Within DFT (r2SCAN), ZnHgRbF$_6$ (F-43m) (remark: the magnetic order is undecided) is found to have a magnetic moment of 0.0 Bohr magnetons per atom.